Simulation summary

Q: What does SevenNet-l3i5 (machine-learned potential) give for hexagonal germania (space group P6_3/mmc)?
A: The unit-cell volume (Z = 4) is 255.5 Å³.

Q: What does LDA give for rhombohedral In5P2AsSb2 (space group R3m)?
A: The unit cell volume (hexagonal axes) is 866.0 Å³ and the number of formula units Z is 3.

Task: estimate the MACE-MPA-0 (machine-learned potential) result for SrSnAs (space group P21/m) (remark: doubtful: it relaxed to a cell whose proportions differ from the given one's by over 8%).
Answer: cell volume (Z = 2) 172.6 Å³ and volume per atom 28.77 Å³

Q: What does PBE give for hexagonal KCdSb (space group P6_3/mmc)?
A: The unit-cell volume is 216.7 Å³, the number of atoms in the cell is 6 and the volume per atom is 36.11 Å³.

Q: What does r²SCAN give for tetragonal K5Fe8S10 (space group I4/m)?
A: The cell volume V (46 atoms) is 956.3 Å³.

Task: estimate the TM result for monoclinic TlAlPAs (space group Cc).
Answer: volume of the unit cell 392.7 Å³ and number of atoms in the cell 16

Task: estimate the r²SCAN result for orthorhombic HfRu4Ga3 (space group Pmmm).
Answer: cell volume (Z = 1) 114.6 Å³

Task: estimate the r²SCAN-L result for cubic Mg6Si2N (space group Fm-3m).
Answer: volume of the conventional unit cell 593.1 Å³ and number of atoms in the cell 36